DFT results

compound & theory & result \\
\hline
rhombohedral YOF(01$\bar{1}$2)/cubic Si(111) stack, fit 2 & r2SCAN+rVV10 & minimum interfacial distance 1.69 Å \\
cubic NiAl(110)/trigonal La$_2$O$_3$(0001) stack, fit 4 & r2SCAN+rVV10 & minimum interfacial distance 1.84 Å; dipole-induced potential shift at the interface 1.61 eV \\
tetragonal W$_2$B(001)/orthorhombic CaSnO$_3$(010) stack & r2SCAN+rVV10 & minimum interfacial distance 1.92 Å; dipole-induced potential shift at the interface 1.55 eV \\
hexagonal ZrB$_2$(11$\bar{2}$0)/orthorhombic Ta$_3$N$_5$(110) stack & r2SCAN+rVV10 & minimum interfacial distance 1.45 Å; dipole-induced potential shift at the interface -0.365 eV \\
hexagonal Ti$_2$AlC(0001)/rhombohedral Ca$_2$Pt$_3$O$_8$(0001) stack & r2SCAN+rVV10 & minimum interfacial distance 1.98 Å \\
cubic Au(111)/monoclinic Y$_2$MoO$_6$(110) stack & r2SCAN+rVV10 & minimum interfacial distance 2.24 Å; dipole-induced potential shift at the interface 0.161 eV \\
tetragonal NbRu(101)/hexagonal AgAlO$_2$(10$\bar{1}$0) stack & r2SCAN+rVV10 & minimum interfacial distance 1.93 Å; dipole-induced potential shift at the interface -0.22 eV \\
cubic PdAs$_2$(110)/tetragonal AgAlS$_2$(101) stack & r2SCAN+rVV10 & minimum interfacial distance 2.47 Å; dipole-induced potential shift at the interface -0.28 eV \\
hexagonal NbN(10$\bar{1}$0)/orthorhombic KNbO$_3$(010) stack, fit 3 & r2SCAN+rVV10 & minimum interfacial distance 1.91 Å; dipole-induced potential shift at the interface 1.46 eV \\
orthorhombic Pt$_2$Ge$_3$(100)/hexagonal Zr(10$\bar{1}$0) stack & r2SCAN+rVV10 & minimum interfacial distance 2.58 Å \\
hexagonal NbSi$_2$(0001)/InSe(0001) (P$\bar{6}$m2) stack & r2SCAN+rVV10 & minimum interfacial distance 2.64 Å; dipole-induced potential shift at the interface -0.525 eV \\
cubic BaS(100)/orthorhombic BaAu$_2$P$_4$(001) stack, fit 2 & r2SCAN+rVV10 & minimum interfacial distance 2.26 Å \\
P-62m Pt2Ge(10-11) on P63/mmc InGaO3(10-12) & r2SCAN+rVV10 & minimum interfacial distance 1.77 Å; dipole-induced potential shift at the interface -1.10 eV \\
hexagonal AlTi$_4$N$_3$(0001)/orthorhombic BiCuS$_2$(001) stack & r2SCAN+rVV10 & minimum interfacial distance 2.32 Å; dipole-induced potential shift at the interface -0.0167 eV \\
cubic Cu$_3$NbS$_4$(100)/cubic SrTiO$_3$(100) stack & r2SCAN+rVV10 & minimum interfacial distance 1.82 Å \\
Im-3m Ta(111) on P-3c1 Mg4Ta2O9(0001) & r2SCAN+rVV10 & minimum interfacial distance 2.12 Å; dipole-induced potential shift at the interface 2.06 eV \\
tetragonal Ti$_3$Ge(110)/cubic GaSb(110) stack & r2SCAN+rVV10 & minimum interfacial distance 2.60 Å; dipole-induced potential shift at the interface -0.922 eV \\
monoclinic Co$_2$Al$_9$(101)/orthorhombic Cu$_2$HgSiSe$_4$(110) stack & r2SCAN+rVV10 & minimum interfacial distance 2.34 Å; dipole-induced potential shift at the interface -0.13 eV \\
trigonal IrGe$_4$(10$\bar{1}$1)/tetragonal AlGaAs$_2$(100) [zincblende (110)] stack & r2SCAN+rVV10 & minimum interfacial distance 2.45 Å; dipole-induced potential shift at the interface 0.21 eV \\
tetragonal Sn(100)/GaSe(0001) (P$\bar{6}$m2) stack & r2SCAN+rVV10 & minimum interfacial distance 3.64 Å; dipole-induced potential shift at the interface -0.06 eV \\
cubic Co(100)/cubic CaS(100) stack & r2SCAN+rVV10 & minimum interfacial distance 2.39 Å; dipole-induced potential shift at the interface 1.67 eV \\
orthorhombic ScSi(001)/cubic KI(100) stack & r2SCAN+rVV10 & minimum interfacial distance 3.09 Å; dipole-induced potential shift at the interface 1.28 eV \\
hexagonal V$_2$GaC(0001)/rhombohedral Al$_4$C$_3$(0001) stack & r2SCAN+rVV10 & minimum interfacial distance 2.46 Å; dipole-induced potential shift at the interface 2.25 eV \\
orthorhombic ZrSi$_2$(010)/orthorhombic SrZrO$_3$(010) stack & r2SCAN+rVV10 & minimum interfacial distance 2.20 Å \\
cubic Al(100)/tetragonal Ba$_2$SnO$_4$(001) stack & r2SCAN+rVV10 & minimum interfacial distance 1.80 Å; dipole-induced potential shift at the interface 2.93 eV \\
cubic PdCu$_3$(100)/cubic Bi$_2$Ru$_2$O$_7$(100) stack & r2SCAN+rVV10 & minimum interfacial distance 1.98 Å \\
Pnma Co2Si(101) on R-3 Zn2SiO4(21-31) & r2SCAN+rVV10 & minimum interfacial distance 1.72 Å; dipole-induced potential shift at the interface 0.11 eV \\
tetragonal NbP(001)/cubic Si(111) stack & r2SCAN+rVV10 & minimum interfacial distance 2.54 Å \\
hexagonal LaCu$_2$(10$\bar{1}$0)/cubic InP(110) stack & r2SCAN+rVV10 & minimum interfacial distance 2.30 Å; dipole-induced potential shift at the interface -0.594 eV \\
Fm-3m NiSi2(110) on Fm-3m LiI(110) & r2SCAN+rVV10 & minimum interfacial distance 2.81 Å; dipole-induced potential shift at the interface 0.461 eV \\
Fm-3m Pt(111) on P63/mmc GaS(0001) & r2SCAN+rVV10 & minimum interfacial distance 2.46 Å; dipole-induced potential shift at the interface 1.14 eV \\
rhombohedral PtTe(0001)/rhombohedral CaPdF$_6$(01$\bar{1}$2) stack & r2SCAN+rVV10 & minimum interfacial distance 2.55 Å; dipole-induced potential shift at the interface -1.59 eV \\